Within r2SCAN, YScIr (space group P-62m, hexagonal) is found to have a density of states at the Fermi level of 1.30 per eV per atom. MgCu5 (space group P-62m, hexagonal) was studied in r2SCAN, where its density of states at the Fermi level equals 0.29 per eV per atom. Ti4GeSiN2 (space group P-6m2) was studied in r2SCAN, where its density of states at the Fermi level equals 0.41 per eV per atom. Within r2SCAN, Y2ScZn2 (space group P4/mbm, tetragonal) is found to have a density of states at the Fermi level of 0.82 per eV per atom. Within r2SCAN, ZrTcSb (space group I4/mmm) is found to have a density of states at the Fermi level of 0.69 per eV per atom. YHf2Zn6 (space group P6/mmm, hexagonal) was studied in r2SCAN, where its density of states at the Fermi level equals 0.45 per eV per atom. Within r2SCAN, Mg3In6Ga2 (space group I4/mmm) is found to have a density of states at the Fermi level of 0.31 per eV per atom. Gd3RhAu2In3 (space group P-62m, hexagonal) was studied in r2SCAN, where its density of states at the Fermi level equals 0.56 per eV per atom. Within r2SCAN, Ba6Ga2Bi (space group Immm, orthorhombic) is found to have a density of states at the Fermi level of 0.39 per eV per atom. Within r2SCAN, La5Ag2 (space group C2/c, monoclinic) is found to have a density of states at the Fermi level of 0.95 per eV per atom. Within r2SCAN, Mn2Pd6Cu (space group P42/mnm) is found to have a density of states at the Fermi level of 0.32 per eV per atom. Within r2SCAN, Hf4Ta2Zn3C3 (space group C2/c, monoclinic) is found to have a density of states at the Fermi level of 0.34 per eV per atom.